Calculated properties

Pd8ZnSi2 [C2/m] was studied in DFT (r2SCAN), where its average volume of palladium atoms by Bader partitioning equals 16.2 Å^3, its average volume of zinc atoms by Bader partitioning equals 11.9 Å^3 and its average volume of silicon atoms by Bader partitioning equals 9.5 Å^3. Within r²SCAN+rVV10, Rb4YbI6 [R-3c] is found to have an average volume of rubidium atoms by Bader partitioning of 30.0 Å^3, an average volume of ytterbium atoms by Bader partitioning of 18.0 Å^3 and an average volume of iodine atoms by Bader partitioning of 55.8 Å^3. Ti7P4 [C2/m] was studied in DFT (r2SCAN), where its average volume of titanium atoms by Bader partitioning equals 11.2 Å^3 and its average volume of phosphorus atoms by Bader partitioning equals 21.1 Å^3. Within r²SCAN+rVV10, RbY5Se8 [C2/m] is found to have an average volume of rubidium atoms by Bader partitioning of 33.1 Å^3, an average volume of yttrium atoms by Bader partitioning of 15.3 Å^3 and an average volume of selenium atoms by Bader partitioning of 38.6 Å^3. Within DFT (r2SCAN), Ba3Sr2In2 [R-3m] is found to have an average volume of barium atoms by Bader partitioning of 37.9 Å^3, an average volume of strontium atoms by Bader partitioning of 26.1 Å^3 and an average volume of indium atoms by Bader partitioning of 68.2 Å^3. RhPt5B3 [C2/m] was studied in DFT (r2SCAN), where its average volume of rhodium atoms by Bader partitioning equals 15.3 Å^3, its average volume of platinum atoms by Bader partitioning equals 17.3 Å^3 and its average volume of boron atoms by Bader partitioning equals 5.5 Å^3. Ca2NiSi3 [Fmmm] was studied in DFT (r2SCAN), where its average volume of calcium atoms by Bader partitioning equals 13.8 Å^3, its average volume of nickel atoms by Bader partitioning equals 20.1 Å^3 and its average volume of silicon atoms by Bader partitioning equals 23.8 Å^3. Within DFT (r2SCAN), NaCuTiSeS2 [Cmcm] is found to have an average volume of sodium atoms by Bader partitioning of 9.7 Å^3, an average volume of copper atoms by Bader partitioning of 12.3 Å^3, an average volume of titanium atoms by Bader partitioning of 9.4 Å^3, an average volume of selenium atoms by Bader partitioning of 28.1 Å^3 and an average volume of sulfur atoms by Bader partitioning of 27.8 Å^3. YbAmO4 [R-3m] was studied in DFT (r2SCAN), where its average volume of ytterbium atoms by Bader partitioning equals 11.8 Å^3, its average volume of americium atoms by Bader partitioning equals 13.9 Å^3 and its average volume of oxygen atoms by Bader partitioning equals 12.0 Å^3. Sc3PtAl3Si2 [P-62m] was studied in DFT (r2SCAN), where its average volume of scandium atoms by Bader partitioning equals 11.4 Å^3, its average volume of platinum atoms by Bader partitioning equals 35.5 Å^3, its average volume of aluminum atoms by Bader partitioning equals 8.4 Å^3 and its average volume of silicon atoms by Bader partitioning equals 29.5 Å^3. La2MgZn3Ga4 [P-4m2] was studied in DFT (r2SCAN), where its average volume of lanthanum atoms by Bader partitioning equals 23.5 Å^3, its average volume of magnesium atoms by Bader partitioning equals 6.8 Å^3, its average volume of zinc atoms by Bader partitioning equals 18.6 Å^3 and its average volume of gallium atoms by Bader partitioning equals 23.3 Å^3. Within DFT (r2SCAN), Cs3WH7 [Fmm2] is found to have an average volume of cesium atoms by Bader partitioning of 37.6 Å^3, an average volume of tungsten atoms by Bader partitioning of 16.8 Å^3 and an average volume of hydrogen atoms by Bader partitioning of 11.4 Å^3. Within r²SCAN+rVV10, Cr2PSe6 [P-31m] is found to have an average volume of chromium atoms by Bader partitioning of 10.3 Å^3, an average volume of phosphorus atoms by Bader partitioning of 12.6 Å^3 and an average volume of selenium atoms by Bader partitioning of 25.8 Å^3. Within r²SCAN+rVV10, C19H18O2 [P21] is found to have an average volume of carbon atoms by Bader partitioning of 10.6 Å^3, an average volume of hydrogen atoms by Bader partitioning of 6.5 Å^3 and an average volume of oxygen atoms by Bader partitioning of 17.7 Å^3. Within DFT (r2SCAN), Pd5Pt4Ga4 [I4/m] is found to have an average volume of palladium atoms by Bader partitioning of 15.8 Å^3, an average volume of platinum atoms by Bader partitioning of 17.7 Å^3 and an average volume of gallium atoms by Bader partitioning of 10.7 Å^3. Sr6Ca2Co3Fe5O24 [P2] was studied in r²SCAN+U, where its average volume of strontium atoms by Bader partitioning equals 14.9 Å^3, its average volume of calcium atoms by Bader partitioning equals 11.8 Å^3, its average volume of cobalt atoms by Bader partitioning equals 7.0 Å^3, its average volume of iron atoms by Bader partitioning equals 6.6 Å^3 and its average volume of oxygen atoms by Bader partitioning equals 11.8 Å^3.